Simulation summary

| formula | space group | theory | result |
|---|---|---|---|
| NaFeI4 | I-4 | r2SCAN+U+rVV10 | NN Fe–I separation 2.57 Å; NN Na–I separation 3.05 Å |
| O12 P3 Ti1 V1 Zn1 | Cc | r2SCAN+U | NN P–O separation 1.49 Å; NN Ti–O separation 1.87 Å; NN V–O separation 1.92 Å; NN Zn–O separation 2.12 Å |
| Ni1 Rh5 Zr2 | Pbam | DFT (r2SCAN) | NN Ni–Rh separation 2.71 Å; NN Zr–Rh separation 2.72 Å |
| Ba1 Mn2 O6 Tb1 | P2₁/c | r2SCAN+U | NN Mn–O separation 1.91 Å; NN Tb–O separation 2.37 Å; NN Ba–O separation 2.60 Å |
| Cu2 Mn1 S1 Se3 Sn1 | Cm | DFT (r2SCAN) | NN Cu–S separation 2.27 Å; NN Mn–S separation 2.41 Å; NN Cu–Se separation 2.42 Å; NN Sn–S separation 2.48 Å |
| Ca2Pd3Ag | R-3m | DFT (r2SCAN) | NN Pd–Ag separation 2.72 Å; NN Ca–Pd separation 3.20 Å |
| LiYGa4 | P-6m2 | DFT (r2SCAN) | shortest Ga–Ga distance 2.55 Å; NN Li–Ga separation 2.80 Å; NN Y–Ga separation 2.92 Å |
| Au6 In1 Sn1 | P4/mmm | DFT (r2SCAN) | shortest Au–Au distance 2.96 Å; NN Au–In separation 2.96 Å; NN Au–Sn separation 2.97 Å |
| As2 Ce2 O2 Pd1 Ti1 | P4̄m2 | DFT (r2SCAN) | NN Ce–O separation 2.36 Å; NN Pd–As separation 2.54 Å; NN Ti–As separation 2.54 Å |
| Ag1 Ir1 Sc3 | Cmcm | DFT (r2SCAN) | NN Sc–Ag separation 2.84 Å; NN Sc–Ir separation 2.85 Å |
| Co1 Zn15 | P6̄m2 | DFT (r2SCAN) | NN Co–Zn separation 2.59 Å; shortest Zn–Zn distance 2.62 Å |
| YTi2 | Cmcm | DFT (r2SCAN) | shortest Ti–Ti distance 2.74 Å; NN Y–Ti separation 3.21 Å |
| Cu2 Rb1 S4 Ta1 | Ama2 | DFT (r2SCAN) | NN Ta–S separation 2.28 Å; NN Cu–S separation 2.32 Å; NN Rb–S separation 3.51 Å |
| Ga1 La1 O5 Sr2 | Fmmm | DFT (r2SCAN) | NN Ga–O separation 1.83 Å; NN La–O separation 2.36 Å; NN Sr–O separation 2.40 Å |
| BiScO₃ (bismuth scandium oxide) | Pnma | DFT (r2SCAN) | NN Sc–O separation 2.12 Å; NN Bi–O separation 2.23 Å |
| Au2 Mg8 Pt1 | C2/m | DFT (r2SCAN) | NN Mg–Pt separation 2.66 Å; NN Mg–Au separation 2.74 Å |
| Co1 Hf1 Zn1 | Cmcm | DFT (r2SCAN) | NN Co–Zn separation 2.51 Å; NN Hf–Co separation 2.64 Å |
| Ag2 Pd1 Sc1 | Pmmn | DFT (r2SCAN) | shortest Ag–Ag distance 2.72 Å; NN Sc–Pd separation 2.75 Å |
| Ce1 N4 Pr3 | Cmmm | DFT (r2SCAN) | NN Ce–N separation 2.51 Å; NN Pr–N separation 2.58 Å |
| Li4 S8 Sm1 Y3 | R3̄m | DFT (r2SCAN) | NN Li–S separation 2.72 Å; NN Y–S separation 2.74 Å; NN Sm–S separation 2.78 Å |
| Ca2CrWO6 | P-1 | r2SCAN+U | NN W–O separation 1.91 Å; NN Cr–O separation 1.97 Å; NN Ca–O separation 2.30 Å |
| TlScS2 | P63/mmc | DFT (r2SCAN) | NN Sc–S separation 2.60 Å; NN Tl–S separation 3.19 Å |
| H7 Mg1 Nd1 Ni4 | F4̄3m | DFT (r2SCAN) | NN Ni–H separation 1.62 Å; NN Mg–H separation 1.99 Å; NN Nd–H separation 2.70 Å |
| Ga4 Pd1 Pt3 | R3 | DFT (r2SCAN) | NN Pt–Ga separation 2.57 Å; NN Pd–Ga separation 2.58 Å |
| Ca1 Cs2 Sb2 Yb1 | P4̄m2 | r2SCAN+rVV10 | NN Ca–Sb separation 3.15 Å; NN Yb–Sb separation 3.15 Å; NN Cs–Sb separation 3.91 Å |
| La1 Te3 Y1 | Cmcm | r2SCAN+rVV10 | NN Y–Te separation 2.98 Å; NN La–Te separation 3.19 Å |
| Y10RuCd3 | P63/mmc | DFT (r2SCAN) | NN Y–Ru separation 2.77 Å; NN Y–Cd separation 3.11 Å |
| Br1 F2 Tl3 | P2₁/m | r2SCAN+rVV10 | NN Tl–F separation 2.43 Å; NN Tl–Br separation 3.13 Å |
| Cl6 Cr1 Cu1 Rb1 | C2 | r2SCAN+U+rVV10 | NN Cu–Cl separation 2.30 Å; NN Cr–Cl separation 2.31 Å; NN Rb–Cl separation 3.22 Å |
| C2 F1 Y4 | Imma | DFT (r2SCAN) | NN Y–C separation 2.46 Å; NN Y–F separation 2.60 Å |
| Al1 La2 S6 Sc1 | P2₁/c | DFT (r2SCAN) | NN Al–S separation 2.39 Å; NN Sc–S separation 2.54 Å; NN La–S separation 2.88 Å |
| K2 P3 Rb2 | Cmcm | r2SCAN+rVV10 | shortest P–P distance 2.18 Å; NN K–P separation 3.31 Å; NN Rb–P separation 3.43 Å |